crystal  symmetry  theory  electronic heat capacity coefficient γ [mJ/(mol K²)]
CoVGe₂  P4/nmm  PBEsol+DMFT  10.200